{"compound": "a-SiO2", "system": "Si-site Zn (Zn_Si)", "method": "HSE06", "remark": "this method failed its lab check; a learned potential made the glass; HSE06 spreads holes too much in silica", "CTL standard deviation across sites, (-1/-2), relative to E_VBM [eV]": 0.36}
{"compound": "a-HfSiO4", "system": "interstitial Pt (Pt_i)", "method": "HSE06", "remark": "this method failed its lab check; a learned potential made the glass", "CTL standard deviation across sites, (+3/+2), relative to E_VBM [eV]": 0.32, "CTL standard deviation across sites, (+2/+1), relative to E_VBM [eV]": 0.60, "CTL standard deviation across sites, (+1/0), relative to E_VBM [eV]": 0.29, "CTL standard deviation across sites, (0/-1), relative to E_VBM [eV]": 0.40, "CTL standard deviation across sites, (+2/0), relative to E_VBM [eV]": 0.22}
{"compound": "amorphous HfAl2O5", "system": "electrons trapped by the film itself", "method": "HSE06", "remark": "this method failed its lab check; a learned potential made the glass", "CTL standard deviation across sites, (0/-1), relative to E_VBM [eV]": 0.30, "CTL standard deviation across sites, (-1/-2), relative to E_VBM [eV]": 0.45, "CTL standard deviation across sites, (0/-2), relative to E_VBM [eV]": 0.25}
{"compound": "a-Al2O3", "system": "interstitial K (K_i)", "method": "HSE06", "remark": "this method failed its lab check; a learned potential made the glass; the carrier often lies away from the defect", "CTL standard deviation across sites, (+1/0), relative to E_VBM [eV]": 0.18}